compound  symmetry  case  functional  remark  result
PbSnAt4  P2/m  -  r²SCAN+rVV10  -  energy above the hull (EAH) 0.0 meV/atom; calculated density 7.40 g/cm3; formation energy with SOC -0.352 eV/atom
Ba2AuZn3  Fmmm  -  r2SCAN meta-GGA  -  absorption cross section per unit volume of a small sphere in water from 400 to 700 nm 40 μm²/μm³; absorption cross section per unit volume of a small sphere in water from 700 to 1350 nm 5.6 μm²/μm³
Y3Pa4C10  I4/mmm  -  r2SCAN meta-GGA  -  calculated density 8.33 g/cm3; energy above the convex hull of competing phases 40 meV/atom; cohesive energy 7.16 eV/atom; electronic DOS g(E_F) 0.29 per eV per atom
CaNiPt2  R-3m  -  r2SCAN meta-GGA  -  magnitude of the spin contribution to the nickel magnetic moment in the presence of SOC 0.41 Bohr magnetons; net spin moment with SOC 0.20 μB per formula unit
wurtzite AlN  P6_3mc  Ti_{Al}  r²SCAN with HSE06 band edges  -  E_ZPL (hole capture, initial charge 0) 3.90 eV; lattice reorganization energy λ (h⁺ capture, initial q = 0) 0.80 eV; ⟨ħω⟩ (h⁺ capture, initial q = 0) 84 meV; lower limit of the Huang-Rhys parameter for hole capture at q = 0 9.6; classical energy barrier for hole capture by multiphonon emission at charge 0 2.98 eV; peak emission energy E_em for hole capture at charge 0 (if radiative) 3.10 eV
NaEuS2  R-3m  -  r2SCAN meta-GGA  -  calculated bandgap energy 0.00 eV
TmMoO4  I41/amd  -  r2SCAN meta-GGA  -  formation energy from the elements -2.82 eV/atom
Ho(OH)2Cl  P21/m  at 300 K  r²SCAN+rVV10  -  50% thermal conductivity accumulation frequency 54 1/cm; 90% thermal conductivity accumulation frequency 158 1/cm
Bi6Ti3TeO18  P1  Ti on Te's site  r²SCAN with HSE06 band edges  further charges may be stable  luminescence band width at room temperature for capture of an electron by the defect with charge +1 0.55 eV
C13H13N3O4  Pc  -  r²SCAN+rVV10  -  elastic tensor component C46 1.1 GPa
LiAmF4  I4_1/a  -  r2SCAN meta-GGA  -  energy difference from the first conduction band to the next with the same spin 2.66 eV; energy separation to the next valence band of the same spin 0.00 eV
CuAu-ordered InGaP2  P-4m2  -  ensemble Monte Carlo (on r²SCAN's valleys corrected by HSE06)  -  electron drift velocity at 20 kV/cm 1.76 10⁷ cm/s